Computed values

[MACE-MPA-0+D3(BJ) (machine-learned potential)] tetragonal BaTiO3 (P4mm): cell volume V = 65.19 Å³, number of atoms in the cell = 5
[vdW-DF3-opt2] orthorhombic MgZn₄SeTe₄ (No. 44): cell volume = 564.8 Å³, number of formula units Z = 2, volume per atom = 28.24 Å³
[r2SCAN] Al3GaS6 (P1): volume of the conventional unit cell = 219.2 Å³, number of atoms in the cell = 10
[PBE] rhombohedral InGaN₂ (No. 160): unit cell volume (hexagonal axes) = 167.0 Å³, number of atoms in the cell = 12
[SevenNet-0 (machine-learned potential)] cubic Li₃AsSe₄ (No. 215): volume of the unit cell = 197.1 Å³, number of atoms in the cell = 8
[r2SCAN] ThSnC3 (P-3m1): cell volume (Z = 2) = 169.1 Å³
[SevenNet-0 (machine-learned potential)] tetragonal HfTaCN (No. 123): conventional cell volume (4 atoms) = 45.92 Å³
[HSE06+D3] monoclinic PbThO₄ (No. 13): unit-cell volume = 166.1 Å³, number of atoms in the cell = 12